Computed values

PbMg5SeTe5 in P3m1
functional: MACE-MPA-0 (machine-learned potential)
unit cell volume: 424.1 Å³
number of atoms in the cell: 12

Ni2GeSi in P21/m
functional: DFT-r2SCAN
unit cell volume (8 atoms): 100.8 Å³
volume per atom: 12.60 Å³

NaLiNb2O6 in R3
functional: DFT-PBEsol
unit cell volume (hexagonal axes): 340.2 Å³
number of atoms in the cell: 30

Ba2CdIn2O6 (barium cadmium indium oxide) in C2/m
functional: r²SCAN+D3(BJ)-ATM
unit cell volume: 383.5 Å³
number of formula units Z: 2
volume per atom: 17.43 Å³